At the BEEF-vdW level, tetragonal TiNb₂Ru₃ (P4/mmm, No. 123) shows a unit cell volume of 93.44 Å³, a number of formula units Z of 1 and a volume per atom of 15.57 Å³.

According to r²SCAN+rVV10, rhombohedral NaVO₃ (sodium metavanadate) (R3̄, No. 148) has a cell volume V (hexagonal axes, 30 atoms) of 335.1 Å³.

At the r2SCAN level, tetragonal Mo₄Sn (P4/nmm, No. 129) shows a volume of the conventional unit cell (10 atoms) of 175.6 Å³.

According to SevenNet-0 (machine-learned potential), monoclinic La₃Al₃TlSn₂ (Cm, No. 8) has a conventional cell volume (18 atoms) of 494.6 Å³ and a volume per atom of 27.48 Å³.

According to r²SCAN+rVV10, monoclinic Sb₂Se₃ (antimony selenide) (P2₁/m, No. 11) has a unit-cell volume of 282.5 Å³, a number of atoms in the cell of 10 and a volume per atom of 28.25 Å³.

According to r²SCAN+rVV10, Ni₃In₂Se₂ shandite has a volume of the unit cell (hexagonal axes) of 355.3 Å³ and a number of atoms in the cell of 21.

At the r²SCAN+U level, orthorhombic MgCrMoO₄ (Imma, No. 74) shows a cell volume (28 atoms) of 314.4 Å³.

According to PBEsol, tetragonal Pb₂ZrTiO₆ (PZT 50/50) (P4/mmm, No. 123) has a cell volume V (10 atoms) of 131.9 Å³.

At the r2SCAN level, orthorhombic Y₂O₂Te (yttrium oxytelluride) (Fddd, No. 70) shows a cell volume V of 755.6 Å³ and a number of formula units Z of 8.

At the r²SCANh level, α-LiNbWO₆ shows a unit cell volume of 201.8 Å³ and a number of formula units Z of 2.

According to PW91, cubic CaRuO3 (Pm-3m) has a volume of the conventional unit cell (5 atoms) of 59.86 Å³.

At the r²SCAN+rVV10 level, trigonal RbK₅Si₁₂O₂₇ (P321, No. 150) shows a unit cell volume (Z = 1) of 764.1 Å³.

According to r2SCAN, tetragonal TaZn (P4/nmm, No. 129) has a unit cell volume (4 atoms) of 63.80 Å³.

According to PBE, monoclinic Co₂Pd₅Zn₂Ga (C2/m, No. 12) has a cell volume of 284.0 Å³ and a number of formula units Z of 2.

According to PBE, double perovskite Ba₂ScSbO₆ has a volume of the conventional unit cell (Z = 4) of 569.6 Å³.

According to r2SCAN, hexagonal Hf₃Ti₂Sb₃ (P6₃/mcm, No. 193) has a cell volume (Z = 2) of 322.7 Å³ and a volume per atom of 20.17 Å³.

According to r²SCAN+rVV10, trigonal CsPbBiS₃ (P3m1, No. 156) has a cell volume of 174.4 Å³ and a number of formula units Z of 1.

According to PET-MAD-S 1.6 (machine-learned potential), double perovskite Sr₂CoNbO₆ (Fm3̄m, No. 225) has a unit cell volume of 467.3 Å³, a number of formula units Z of 4 and a volume per atom of 11.68 Å³.

At the PBE+U level, monoclinic LiTlMn₄O₁₀ (Pm, No. 6) shows a volume of the unit cell of 203.8 Å³ and a number of formula units Z of 1.

According to r²SCAN+U, tetragonal Sr₅Mn₅O₁₃ (P4/m, No. 83) has a unit cell volume (Z = 1) of 283.4 Å³.

At the r2SCAN level, Ba8Mg2InSn (I4/mmm) shows a volume of the conventional unit cell (24 atoms) of 1177 Å³.

At the r2SCAN level, monoclinic AmSeS (P2₁/c, No. 14) shows a conventional cell volume (12 atoms) of 270.6 Å³ and a volume per atom of 22.55 Å³.

At the r²SCAN+rVV10 level, rhombohedral LiSr₂InI₆ (R3, No. 146) shows a cell volume (hexagonal axes, Z = 3) of 1253 Å³.

At the HSE06 level, trigonal Ba₃CaFeRuO₉ (P3m1, No. 156) shows a unit-cell volume of 202.7 Å³ and a number of formula units Z of 1.

According to r²SCAN+rVV10, C4H16Br3CeO4 (P-1) has a volume of the unit cell of 661.9 Å³ and a number of formula units Z of 2.

At the r2SCAN level, tetragonal CaZn₂Ge₂ (I4/mmm, No. 139) shows a unit-cell volume of 191.8 Å³ and a number of formula units Z of 2.

At the r2SCAN level, hexagonal Li₄SrPt (P6/mmm, No. 191) shows a cell volume V of 122.3 Å³, a number of atoms in the cell of 6 and a volume per atom of 20.39 Å³.

At the PBEsol level, cubic MgTiIrGa (F4̄3m, No. 216) shows a unit cell volume of 235.6 Å³ and a number of formula units Z of 4.

According to r²SCAN+rVV10, triclinic Dy₆PtCl₁₀ (P1̄, No. 2) has a unit cell volume of 460.5 Å³ and a number of atoms in the cell of 17.

At the r2SCAN level, tetragonal ZrTi₂In (P4/mmm, No. 123) shows a volume of the conventional unit cell of 79.28 Å³ and a number of atoms in the cell of 4.

At the r²SCAN-L level, orthorhombic TiV₂C₂ (Immm, No. 71) shows a unit cell volume (Z = 2) of 111.0 Å³ and a volume per atom of 11.10 Å³.

At the PBEsol level, cubic RuZn₇ (Fm3̄m, No. 225) shows a unit cell volume (32 atoms) of 435.3 Å³.